Computed values

monoclinic TiZr2HfN4 in P2/m, monoclinic was studied in r²SCAN, where its unit-cell volume equals 90.69 Å³ and its number of formula units Z equals 1. Within r²SCAN, MgPd2Sn in Fm-3m is found to have a unit-cell volume (Z = 4) of 267.0 Å³. Li2MgF4 in I4/mmm was studied in r²SCAN, where its unit-cell volume equals 134.5 Å³, its number of atoms in the cell equals 14 and its volume per atom equals 9.610 Å³. Within r²SCAN, monoclinic Si2B11P in Cm, monoclinic is found to have a unit-cell volume (28 atoms) of 269.4 Å³ and a volume per atom of 9.620 Å³. Within PBEsol, hexagonal AlRbPH in P6_3mc, hexagonal is found to have a unit-cell volume (Z = 2) of 170.3 Å³. tetragonal MgAg2SiSe4 in I-4, tetragonal was studied in r²SCAN, where its unit-cell volume equals 402.1 Å³, its number of atoms in the cell equals 16 and its volume per atom equals 25.13 Å³. monoclinic ordered Cd0.25Hg0.25Zn0.5S in C2, monoclinic was studied in PET-OMat-S (machine-learned potential), where its unit-cell volume equals 370.0 Å³ and its number of atoms in the cell equals 16. SnAuAgIn in I-4m2 was studied in r2SCAN+rVV10, where its unit-cell volume (Z = 2) equals 164.2 Å³. Within vdW-DF-cx, NaSnTe2 in I4/mcm is found to have a unit-cell volume of 499.2 Å³ and a number of atoms in the cell of 16. LaBe in Pm-3m was studied in LDA, where its unit-cell volume (2 atoms) equals 43.38 Å³. Within PET-MAD-S 1.6 (machine-learned potential), monoclinic ordered HgSn0.5Ge0.5AsP in C2, monoclinic is found to have a unit-cell volume (16 atoms) of 405.6 Å³. Within HSE06, trigonal Zn3NiMgLi in P3m1, trigonal is found to have a unit-cell volume (6 atoms) of 84.60 Å³. InTe in R3m was studied in PET-OMAD-S+D3(BJ) (machine-learned potential), where its unit-cell volume (hexagonal axes) equals 391.9 Å³ and its number of atoms in the cell equals 12. trigonal ordered In0.5Ga0.5N in P3m1, trigonal was studied in PET-OMat-S (machine-learned potential), where its unit-cell volume (4 atoms) equals 55.62 Å³. orthorhombic Sn2In2AgLiSe8 in Imm2, orthorhombic was studied in HSE06, where its unit-cell volume (28 atoms) equals 719.9 Å³. trigonal CdScCsF6 in P312, trigonal was studied in r2SCANh, where its unit-cell volume equals 183.2 Å³, its number of atoms in the cell equals 9 and its volume per atom equals 20.36 Å³. Within r2SCAN+rVV10, tetragonal Th13O14Te12 in P4/nmm, tetragonal is found to have a unit-cell volume (Z = 2) of 1655 Å³. Within PBE, tetragonal Cu3SbSe4 in I-42m, tetragonal is found to have a unit-cell volume (Z = 2) of 375.0 Å³. Within r2SCAN+rVV10, monoclinic barium tellurite in P2_1/m, monoclinic is found to have a unit-cell volume (10 atoms) of 183.2 Å³. Within optB88-vdW, pyrite-type manganese ditelluride is found to have a unit-cell volume (Z = 4) of 294.6 Å³ and a volume per atom of 24.55 Å³. Cs2MoBr5 in P4/mmm was studied in PBEsol (remark: not the ground state), where its unit-cell volume equals 300.9 Å³ and its number of atoms in the cell equals 8. Fe9Co2Pt in P4/mmm was studied in LDA, where its unit-cell volume equals 132.8 Å³ and its number of atoms in the cell equals 12. TaVH3 in P4/nmm was studied in r²SCAN, where its unit-cell volume equals 78.40 Å³ and its number of formula units Z equals 2. Rh3Hg2Sb in P-3m1 was studied in r²SCAN, where its unit-cell volume equals 101.2 Å³ and its number of atoms in the cell equals 6.